Calculations on P63/mmc Ti(0001) on P-3m1 BaMg2Bi2(0001) with r²SCAN+rVV10 (remark: this method failed a lab check: work of separation) yield a work of separation per unit area of 1.94 J m-2.
With r²SCAN, we obtain for O6SnSr2Zr (space group P2_1/c) an electric field gradient (EFG) V_zz at strontium nuclei of -4.37 ×10²¹ V/m², an EFG asymmetry parameter η at the Sr site of 0.55, an abs(C_Q) for Sr of 32.3 MHz, a highest nuclear quadrupole resonance frequency of strontium of 5.24 MHz, an electric field gradient (EFG) V_zz at zirconium nuclei of 0.88 ×10²¹ V/m² and an EFG asymmetry parameter η at the Zr site of 0.47.
Calculations on Cl6Rb2RuTl (space group I4/m) with r²SCAN+rVV10 yield an electric field gradient (EFG) V_zz at rubidium nuclei of -2.40 ×10²¹ V/m², an EFG asymmetry parameter η at the Rb site of 0.00, an abs(C_Q) for Rb of 7.73 MHz, a highest nuclear quadrupole resonance frequency of rubidium of 3.87 MHz, an electric field gradient (EFG) V_zz at thallium nuclei of 1.88 ×10²¹ V/m² and an EFG asymmetry parameter η at the Tl site of 0.00.
With r²SCAN, we obtain for Ba3O3Sr (space group R3m) a theoretical band gap E_g of 0.4 eV.
With r²SCAN+U, we obtain for EuFeO7P2 (space group P-1) a net magnetization of 0.26 T.
With r²SCAN+rVV10, we obtain for LaN2Sr2 (space group R-3m) an interlayer sliding barrier of 0.58 meV/Å² and an interlayer sliding barrier (at the harder gap if there are two) of 0.58 meV/Å².
Calculations on Al on Hf's site next to Lu on Hf's site in monoclinic HfO2 (space group P21/c) with HSE (remark: the host may rearrange around Al_Hf–Lu_Hf(+1); a lower state of Al_Hf–Lu_Hf(+1) may be missing; the host may rearrange around Al_Hf(+1)) yield an E_b for Fermi level at the host's own trapped hole's level (positive = bound) of 1.58 eV.
Calculations on Ca2N4NaTc (space group Pmn2_1) with HSE yield a theoretical smallest direct gap of 3.29 eV and a theoretical band gap with SOC of 3.18 eV.
Calculations on Ba3AlSb3 (space group Cmce) with r²SCAN+rVV10 yield a C11 of 67.2 GPa, a C12 of 18.9 GPa, a C13 of 14.1 GPa, a C22 of 65.6 GPa, a C23 of 19.2 GPa and a C33 of 73.5 GPa.
With r²SCAN, we obtain for breathing pyrochlore Cr4CuInSe8 (absolute temperature 300 K) a cubic anharmonic force as a percentage of the harmonic force at classical thermal displacements of 17, a percent of heat-carrying phonon scattering due to four-phonon processes of 7 and a tunnelling contribution as a percentage of thermal conductivity of 3.
With AM05, we obtain for Tl2PdF3Br (space group Amm2) a mean atomic volume of 23 Å3/atom.
Calculations on N2SSr4 (space group Cmcm) with r²SCAN yield a C11 of 115 GPa, a C12 of 27.3 GPa, a C13 of 30.4 GPa, a C22 of 101 GPa, a C23 of 43.0 GPa and a C33 of 90.5 GPa.
With r²SCAN, we obtain for a vacant Zn site complexed with Cl replacing S (Va_Zn–Cl_S) in sphalerite (zinc sulfide) an E_b for Cl_S^{+} + Va_Zn^{2-} -> (Cl_S-Va_Zn)^{-} (positive = bound) of 1.44 eV.
With r²SCAN, we obtain for GaGeZr2 (space group P2_1/m) a Ga–Ge nearest-neighbor distance of 2.58 angstrom, a Zr–Ga nearest-neighbor distance of 2.77 angstrom and a Zr–Ge nearest-neighbor distance of 2.78 angstrom.
With r²SCAN, we obtain for N3NbSr2 (space group C2/c) an electron density-of-states effective mass of 4.3 m_e, an effective conduction band density of states (300 K) of 2.2e+20 cm^-3, an E_CB2 − E_CB1 of 0.00 eV, an effective mass of a hole (m*_h) of 2.5 m_e, a valence band DOS mass of 2.8 m_e and an effective density of states in the valence band at 300 K of 1.2e+20 cm^-3.
With r²SCAN, we obtain for an AlCa2Ga3Pt4(001) slab (space group P-4m2) (terminated by Ga over 2 Pt and, on the other side, terminated by Ca over Pt) an average surface formation energy of 1.16 J m-2 and an average of the principal surface stresses (mean of both faces, tension positive) of 0.3 N/m.
With PET-MAD-S 1.6 (machine-learned potential), we obtain for LaZnSi (space group I41md) a formation energy from the elements of -0.7 eV/atom.
With r²SCAN+rVV10, we obtain for K2NaTe4U (space group P2/m) an electron effective mass along [010] of 1.2 m_e and an electron effective mass along a direction 9° from [100] of 19 m_e.
Calculations on cerium tantalate (space group I4_1/a) with r²SCAN+U yield an energy above the convex hull of 17 meV atom⁻¹ and a density of 7.70 g/cm³.
With HSE, we obtain for Cr(PO4)F (space group P-1) a largest unsigned sphere-projected magnetic moment among chromium sites of 1.73 Bohr magnetons.
With r²SCAN+rVV10, we obtain for W3TeSe5 (space group Cm) (elements: metals) a minimum anti-site pair energy of 8.04 eV.
With MS1, we obtain for CSbTi2 (space group R-3m) a mean atomic volume of 15 Å3/atom.
Calculations on tetragonal MoSi2(110) on top of stannite Ag2ZnSnS4(001) with r²SCAN+rVV10 (remark: this method failed a lab check: work of separation) yield a work of separation per unit area of 1.17 J m-2.
Calculations on C8H14Cu2N6O5 (space group C2/c) with HSE yield a largest unsigned sphere-projected magnetic moment among copper sites of 0.69 Bohr magnetons.
With r²SCAN, we obtain for Cl6OYb4 (space group P6_3mc) a per-atom electron population of the occupied Cl(3p) states of 5.4 and a centroid of the occupied Cl 3p PDOS (E_VBM = 0) of -6.60 eV.
With r²SCAN, we obtain for potassium neodymium tungstate (space group C2/m) an electric field gradient (EFG) V_zz at potassium nuclei of -1.93 ×10²¹ V/m², an EFG asymmetry parameter η at the K site of 0.58, an abs(C_Q) for K of 2.81 MHz and a highest nuclear quadrupole resonance frequency of potassium of 1.48 MHz.
With N12, we obtain for BMn6Zr2 (space group Fm-3m) an average DOS within approximately ±0.2 eV of the Fermi level of 1.077 states/eV per atom, a degree of spin polarisation around E_F of -33.46 % and a maximum local spin moment of 1.765 Bohr magnetons.
With r²SCAN, we obtain for Al6LaY5 (space group Immm) an absorptive part of the interband relative permittivity at 0.5 eV of 6.3, an absorptive part of the interband relative permittivity at 0.75 eV of 12, an absorptive part of the interband relative permittivity at 1 eV of 22, an absorptive part of the interband relative permittivity at 1.25 eV of 33, an absorptive part of the interband relative permittivity at 1.5 eV of 42 and an absorptive part of the interband relative permittivity at 2 eV of 30.
Calculations on the dilute limit of Ga doping in Ag2Si2Y (space group I4/mmm) with r²SCAN (remark: it replaces Si) yield a solution energy referenced to the solute chemical potential at saturation of 0.07 eV and a volume change of 2.4 Å³ per solute atom.
With r²SCAN with HSE06's shift, we obtain for a-Si28Te72 (remark: a learned potential made the glass) a real part of the refractive index at 1550 nm of 2.948.
Calculations on CsHg (space group P-1) with HSE yield a mean atomic volume of 53 Å3/atom.
Calculations on Zr3SbSe8 (space group R-3m) with r²SCAN+rVV10 yield a density of states at the Fermi energy of 0.19 per eV per atom.